1. banalsite (Na2BaAl4Si4O16) in Iba2: r2SCAN calculated band gap 5.52 eV